Simulation summary

Within DFT (r2SCAN), PdRhO2 delafossite is found to have a pressure coefficient of the highest-frequency mode of 4.3 cm-1/GPa, a −∂ln ν/∂ln V for the topmost phonon mode of 1.20, a lowest mode Grüneisen parameter γ_i, excluding modes below 50 cm-1 of 0.3 and a bulk modulus of 187 GPa.
Within r²SCAN+rVV10 with HSE06 band edges, R-3 CaSnO3 (0001)/P-3m1 CaMg2Sb2 (0001) is found to have a barrier height for holes going from the film to the substrate of -4.99 eV and a barrier height for electrons going from the substrate to the film of -1.36 eV.
A N vacancy in hexagonal Sr3Co(CN)3 (P6_3/m, no. 176) (Δμ at the growth limit of lowest defect ΔH_f) was studied in r²SCAN with HSE06 band edges, where its formation energy in the +1 charge state with the Fermi level at the valence band maximum equals 0.91 eV, its formation energy in the 0 charge state with the Fermi level at the valence band maximum equals 1.50 eV, its formation energy in the -1 charge state with the Fermi level at the valence band maximum equals 2.75 eV and its formation energy in the -2 charge state with the Fermi level at the valence band maximum equals 4.39 eV.
Within r²SCAN+rVV10 with HSE06 band edges, Cl on the S site in anorpiment (As2S3) (2i site at (0.31, 0.78, 0.62), under the growth conditions most favorable for the defect) is found to have a formation energy in the +1 charge state with the Fermi level at the valence band maximum of 0.03 eV, a formation energy in the 0 charge state with the Fermi level at the valence band maximum of 1.14 eV and a formation energy in the -1 charge state with the Fermi level at the valence band maximum of 2.57 eV.